Calculated properties

| formula | functional | ΔEv (film relative to the substrate) [eV] | ΔEc (film relative to the substrate) [eV] |
|---|---|---|---|
| cubic NaF (100)/cubic RbCl (100) junction | r2SCAN+rVV10 with HSE06 band edges | -1.09 | 1.45 |